DFT results

| formula | symmetry | theory | ħω_p [eV] | root-mean-square Fermi velocity [×10⁵ m/s] | figure of merit ρ0λ [×10⁻¹⁶ Ω m²] | ωp,min [eV] | plasma frequency along the direction where it is highest [eV] | resistivity × MFP along the best axis [×10⁻¹⁶ Ω m²] |
|---|---|---|---|---|---|---|---|---|
| Bi2Cu2ScO4Te2 | I4/mmm | r2SCAN+rVV10 | 2.80 | 5.71 | 37.5 | 0.61 | 3.40 | 25.7 |
| KSrPtO3 | C2/m | r2SCAN | 1.76 | 2.33 | 55.5 | 0.05 | 3.04 | 19.5 |
| SrMg3Ir | P4/nmm | r2SCAN | 4.32 | 6.19 | 17.6 | 4.05 | 4.45 | 16.9 |
| SrY3Al8 | R3m | r2SCAN | 3.27 | 3.52 | 19.3 | 3.10 | 3.34 | 19.1 |
| CaPdZn | P-62m | r2SCAN | 4.54 | 6.88 | 17.3 | 4.45 | 4.59 | 16.9 |
| NiPd3Sn6 | P21/c | r2SCAN | 3.78 | 5.56 | 20.4 | 3.40 | 4.31 | 15.8 |
| MnCoB2 | Pmc2_1 | r2SCAN | 3.05 | 2.68 | 15.5 | 2.76 | 3.36 | 12.7 |
| Y2Ir12P7 | P-3 | r2SCAN | 2.32 | 2.61 | 26.7 | 1.98 | 2.87 | 17.3 |
| VFeNi2 | P4/mmm | r2SCAN | 3.21 | 2.53 | 15.7 | 3.04 | 3.54 | 13.7 |
| Sr2Ni3CuGe4 | P-4m2 | r2SCAN | 4.67 | 5.39 | 12.8 | 3.58 | 5.13 | 10.3 |
| SrIn8Bi6 | R-3 | r2SCAN+rVV10 | 2.93 | 4.90 | 30.0 | 2.39 | 3.16 | 26.5 |
| TaMnP | P-62m | r2SCAN | 2.51 | 2.78 | 23.2 | 2.25 | 2.96 | 17.8 |
| KRu2O6 | P-31m | r2SCAN | 1.26 | 2.14 | 74.5 | 0.11 | 1.54 | 49.8 |
| YPdAu | I4mm | r2SCAN | 4.25 | 5.45 | 15.7 | 4.04 | 4.64 | 12.8 |
| Mg2Rh3Ge | P-3m1 | r2SCAN | 4.62 | 7.16 | 17.5 | 3.88 | 4.95 | 15.7 |
| Mn3Fe | Cmmm | r2SCAN | 3.14 | 2.86 | 15.8 | 2.53 | 3.90 | 9.15 |